Calculated properties

Within r2SCAN meta-GGA, BaCa₂ZnS₄ (No. 63) is found to have a linear pressure coefficient of Eg of -31.2 meV/GPa, a calculated hydrostatic deformation potential of the gap (dE_g/dlnV) of 1.70 eV, a calculated direct-gap volume deformation potential aV of 1.53 eV and an incompressibility K of 54.5 GPa.